- aluminate sodalite Sr4Al6O12S: r²SCAN powder d_eff 0.63 pm/V, d_max for E(2ω) ∥ E(ω) 0.86 pm/V, refractive index (RI) 1.636, Miller's delta 0.133 pm/V
- CaLaAsTe (R3m): r²SCAN powder d_eff 9.92 pm/V, d_max for E(2ω) ∥ E(ω) 14.2 pm/V, Miller's delta 0.023 pm/V
- SrIn2As2O7 (R32): r²SCAN powder d_eff 1.90 pm/V, d_max for E(2ω) ∥ E(ω) 2.75 pm/V, Miller's delta 0.199 pm/V
- WSe2 (P-6m2): r²SCAN powder d_eff 6.85 pm/V, d_max for E(2ω) ∥ E(ω) 9.93 pm/V, Miller's delta 0.006 pm/V
- Na3MoO3N (Pmn21): r²SCAN powder d_eff 3.10 pm/V, d_max for E(2ω) ∥ E(ω) 5.28 pm/V, Miller's delta 0.595 pm/V
- Aurivillius-phase SrBi2Ta2O9 (Cmc21): r²SCAN powder d_eff 2.77 pm/V, d_max for E(2ω) ∥ E(ω) 4.61 pm/V, Miller's delta 0.038 pm/V
- AgZn2InTe4 (I-42m): r²SCAN powder d_eff 78.7 pm/V, d_max for E(2ω) ∥ E(ω) 108 pm/V, Miller's delta 0.173 pm/V